## diamond cubic silicon [Fd-3m], substitutional Ga atom adjacent to a Na interstitial defect
HSE06 results
magnetic moment (q = 0): 0 Bohr magnetons